Computed values

Task: estimate the PBEsol+DMFT result for Sc3Co2Ga intermetallic (P4/mmm) ([001] axis strained uniaxially by -3.6%).
Answer: linear specific heat coefficient γ 18.198 mJ/(mol K²)

Q: What does r2SCAN give for Ni6GaTe2 (I4mm)?
A: The ΔE_hull is 52 meV/atom, the atomisation energy per atom is 4.12 eV/atom, the electronic DOS g(EF) is 0.52 per eV per atom, the Sommerfeld constant without mass enhancement is 11.07 mJ/(mol K²), the density is 8.68 g/cm³ and the formation energy with SOC is -0.192 eV/atom.

Task: estimate the r2SCAN result for the strontium gold zinc silicide Sr2Au4ZnSi3 (P-4m2).
Answer: ΔE_hull 6 meV/atom, atomisation energy per atom 3.81 eV/atom, electronic DOS g(EF) 0.40 per eV per atom, Sommerfeld constant without mass enhancement 9.5 mJ/(mol K²), density 9.19 g/cm³ and formation energy with SOC -0.564 eV/atom

Q: What does r2SCAN give for K2PbO3 (Cmc21)?
A: The constant-volume heat capacity (Cv, 50 K) is 39.6 J/(mol K), the constant-volume heat capacity (Cv, 100 K) is 79.2 J/(mol K), the constant-volume heat capacity (Cv, 200 K) is 115.8 J/(mol K), the constant-volume heat capacity (Cv, 298 K) is 130.8 J/(mol K), the constant-volume heat capacity (Cv, 600 K) is 144.0 J/(mol K) and the constant-volume heat capacity (Cv, 1000 K) is 147.6 J/(mol K).

Task: estimate the r2SCAN result for Ba2Pt2GaSn3 intermetallic (Cm).
Answer: ΔE_hull 17 meV/atom, atomisation energy per atom 4.32 eV/atom, electronic DOS g(EF) 0.38 per eV per atom, Sommerfeld constant without mass enhancement 7.20 mJ/(mol K²), density 8.51 g/cm³ and formation energy with SOC -0.796 eV/atom

Q: What does r2SCAN give for Y6C3S (P2_1/m)?
A: The ΔE_hull is 86 meV/atom, the atomisation energy per atom is 5.83 eV/atom, the electronic DOS g(EF) is 0.35 per eV per atom, the Sommerfeld constant without mass enhancement is 8.2 mJ/(mol K²) and the density is 4.71 g/cm³.

Task: estimate the r2SCAN result for HfSb2 (Pnnm).
Answer: ΔE_hull 0.0 meV/atom, atomisation energy per atom 4.29 eV/atom, electronic DOS g(EF) 0.16 per eV per atom, Sommerfeld constant without mass enhancement 1.17 mJ/(mol K²), density 9.61 g/cm³ and formation energy with SOC -0.470 eV/atom

Task: estimate the r2SCAN result for Ba2Ag3GaSn4 intermetallic (P-4m2).
Answer: ΔE_hull 8 meV/atom, atomisation energy per atom 3.29 eV/atom, electronic DOS g(EF) 0.37 per eV per atom, Sommerfeld constant without mass enhancement 8.7 mJ/(mol K²), density 7.10 g/cm³ and formation energy with SOC -0.437 eV/atom

Q: What does PBEsol+DMFT give for PtNi2In4 (R-3m) (-1.5% uniaxial strain along [0001])?
A: The linear specific heat coefficient γ is 10.885 mJ/(mol K²).

Q: What does r2SCAN give for MnCo2As (Fm-3m)?
A: The ΔE_hull is 60 meV/atom, the atomisation energy per atom is 4.08 eV/atom, the electronic DOS g(EF) is 0.28 per eV per atom, the Sommerfeld constant without mass enhancement is 2.64 mJ/(mol K²) and the density is 8.72 g/cm³.

Q: What does PBEsol+DMFT give for CoAgAl2 intermetallic (Cmme)?
A: The linear specific heat coefficient γ is 1.504 mJ/(mol K²).

Task: estimate the PBEsol+DMFT result for the holmium iron boride HoFe3B2 (P6/mmm).
Answer: linear specific heat coefficient γ 40.980 mJ/(mol K²)